crystal; space group; theory; result
calcite-type indium borate; -; DFT-PBEsol; unit cell volume (hexagonal axes, 30 atoms) 314.1 Å³
ScNiB2; Cmcm; DFT (r2SCAN); "unit cell volume 161.4 Å³; number of atoms in the cell 16"
Cu4Si; Cmmm; PET-MAD-S 1.6 (machine-learned potential); "unit cell volume 128.2 Å³; number of atoms in the cell 10"
FePt3; P4/mmm; rVV10; unit cell volume (Z = 1) 61.66 Å³